Q: What does PBEsol+DMFT at 600 K, paramagnetic give for K$_3$Na$_2$Sr$_3$Nb$_4$Mo$_4$O$_{24}$ [P$\bar{4}$3m]?
A: The DMFT mass renormalization is 1.50, the Sommerfeld coefficient γ per formula unit from DMFT is 44.8 mJ/(mol K²), the largest equal-time local moment ⟨m_z²⟩^(1/2) from dynamical mean-field theory (DMFT) is 1.73 μB, the largest screened local moment along one axis from paramagnetic DMFT is 0.50 μB and the paramagnetic DMFT band gap is 0.0 eV.